Simulation summary

C5H9DyN2O8 [C2221] by r2SCAN+rVV10 -> hole effective mass along [001] 2.7 m₀, effective mass of holes in the b direction 16 m₀, hole mass along the a-axis 22 m₀
NaSc2PaS6 [R3, rhombohedral] by r²SCAN -> basal-plane hole effective mass 2.8 m₀, hole effective mass along [001] 2.3 m₀
ordered K0.5Na2.5P [Immm, orthorhombic] by r2SCAN+rVV10 -> hole mass along the a-axis 0.41 m₀, effective mass of holes in the b direction 2.9 m₀, hole effective mass along [001] 44 m₀
K4IO5 [I4, tetragonal] by r²SCAN -> basal-plane hole effective mass 38 m₀, hole effective mass along [001] 20 m₀
Zn3PI2Br [Pm, monoclinic] by r2SCAN+rVV10 -> effective mass of holes in the b direction 0.22 m₀, hole band mass in a direction inclined at 2° to [100] 1.6 m₀, hole mass 2° off the ab-plane normal 7.0 m₀
C14H19BO4 [P21, monoclinic] by r2SCAN+rVV10 -> effective mass of holes in the b direction 19 m₀
Tl2PuF6 [P42/mnm, tetragonal] by r²SCAN -> basal-plane hole effective mass 42 m₀, hole effective mass along [001] 14 m₀
InVF6 [P-31c, trigonal] by r2SCAN+U -> basal-plane hole effective mass 26 m₀
BaCaAs2O7 [P-1, triclinic] by r²SCAN -> effective mass of holes in the b direction 4.3 m₀, hole effective mass at 8° from the a* axis 10 m₀
LuMg2MnH8 [P-3m1, trigonal] by r²SCAN -> basal-plane hole effective mass 3.7 m₀, hole effective mass along [001] 2.1 m₀
C18H14O2 [P-1, triclinic] by r2SCAN+rVV10 -> hole band mass in a direction inclined at 6° to [100] 2.0 m₀, effective mass of holes at 7° to the ac-plane normal 5.6 m₀
Se2IBr [C2/c] by r2SCAN+rVV10 -> effective mass of holes at an angle of 13° to [101] 0.15 m₀, effective mass of holes at an angle of 15° to [10−1] 0.99 m₀, effective mass of holes in the b direction 9.1 m₀